Simulation summary

compound & symmetry & method & result \\
\hline
wurtzite BP & P63mc & r²SCAN+rVV10 & unit cell volume 46.39 Å³; number of formula units Z 2 \\
MnNi$_2$Pd$_6$ & No. 12 & DFT (r2SCAN) & conventional cell volume (18 atoms) 254.0 Å³ \\
lithium metaplumbate (Li$_2$PbO$_3$) & No. 15 & DFT (r2SCAN) & volume of the conventional unit cell (Z = 4) 256.3 Å³ \\
Hf$_4$Zr$_2$CO$_2$ & No. 12 & hybrid DFT (HSE06) & conventional cell volume (Z = 2) 283.7 Å³ \\
Cd2SeTe & P3m1 & DFT-PBEsol & unit cell volume 124.7 Å³; number of formula units Z 1; volume per atom 31.17 Å³ \\
CaPd$_2$ & No. 74 & DFT (r2SCAN) & unit cell volume (12 atoms) 241.7 Å³ \\
La2Mn6Rh7TiO24 & P1 & hybrid DFT (HSE06) & cell volume V (40 atoms) 421.6 Å³ \\
Ca2PdCu3Sn4 & P-4m2 & DFT (r2SCAN) & unit cell volume 214.1 Å³; number of atoms in the cell 10 \\
KPSSe$_2$ & No. 71 & DFT-PBEsol & volume of the conventional unit cell 551.8 Å³; number of atoms in the cell 20; volume per atom 27.59 Å³ \\
Zr$_6$Ni$_{18}$CuAl$_{14}$ & No. 200 & DFT (r2SCAN) & unit cell volume (39 atoms) 523.4 Å³ \\
W$_2$Ru$_4$IrPt & No. 1 & DFT-PBEsol & conventional cell volume 337.5 Å³; number of atoms in the cell 24 \\
Na4SnS4 & P-421c & DFT (r2SCAN) & volume of the conventional unit cell (Z = 2) 426.4 Å³ \\
PdCu2 & P-3m1 & SevenNet-0 (machine-learned potential) & unit cell volume 39.99 Å³; number of formula units Z 1; volume per atom 13.33 Å³ \\
hexagonal iron monotelluride & - & DFT-PBE & unit cell volume (Z = 2) 74.33 Å³ \\
Y$_3$Co$_3$Si$_7$ & No. 38 & DFT (r2SCAN) & cell volume 411.6 Å³; number of atoms in the cell 26 \\
RbNb$_3$O$_8$ & No. 11 & hybrid DFT (HSE06) & cell volume V 413.8 Å³; number of atoms in the cell 24 \\
Pb$_4$N$_2$Se & No. 63 & PET-OMat-S (machine-learned potential) & cell volume V 651.2 Å³; number of atoms in the cell 28 \\
Nb$_2$V$_3$Cr & No. 65 & PET-OMat-S (machine-learned potential) & volume of the conventional unit cell (12 atoms) 178.0 Å³ \\
B1 potassium chloride & - & DFT (r2SCAN) & unit cell volume (8 atoms) 248.3 Å³ \\
In$_3$SbP$_3$As & No. 38 & hybrid DFT (HSE06) & unit cell volume (Z = 2) 411.8 Å³; volume per atom 25.74 Å³ \\
Mg$_2$Cd$_3$Te$_5$ & No. 119 & vdW-DF2 & unit-cell volume 772.2 Å³; number of atoms in the cell 20 \\
Ir$_3$Rh$_3$Pt$_2$Al$_8$ & No. 12 & DFT-PBEsol & cell volume V (Z = 2) 433.5 Å³ \\
yavapaiite-type BaSn(PO$_4$)$_2$ & - & DFT (r2SCAN) & volume of the unit cell (24 atoms) 340.8 Å³ \\
CoNi$_2$Ga$_3$ & No. 123 & PET-OMat-S (machine-learned potential) & volume of the conventional unit cell (Z = 1) 73.44 Å³ \\
Ba$_2$SrAu$_2$Pb & No. 164 & DFT-PBE & cell volume 203.6 Å³; number of formula units Z 1 \\
zirconium (Zr) & No. 225 & DFT-PBE & volume of the conventional unit cell 92.90 Å³; number of atoms in the cell 4 \\
NiAuSn4 & P4/mmm & MACE-MPA-0 (machine-learned potential) & conventional cell volume (6 atoms) 142.3 Å³ \\
orthorhombic lanthanum orthoferrite & - & r²SCAN+U & unit cell volume 244.4 Å³; number of atoms in the cell 20; volume per atom 12.22 Å³ \\
Nb$_2$C$_3$ & No. 63 & PET-MAD-S 1.6 (machine-learned potential) & unit cell volume 202.3 Å³; number of formula units Z 4 \\
yttrium scandate (YScO$_3$) & No. 185 & DFT (r2SCAN) & unit cell volume 401.1 Å³; number of atoms in the cell 30 \\
K$_3$Ce$_2$HfS$_6$ & No. 12 & r²SCAN+rVV10 & volume of the conventional unit cell 618.0 Å³; number of formula units Z 2 \\
BaFe$_3$AsO$_7$ & No. 166 & r²SCAN+U & conventional cell volume (hexagonal axes) 1243 Å³; number of atoms in the cell 72 \\